DFT results

When tetragonal Rb2KTeH (No. 123) is calculated with vdW-DF2, the average volume per atom is 35.3 Å³/atom.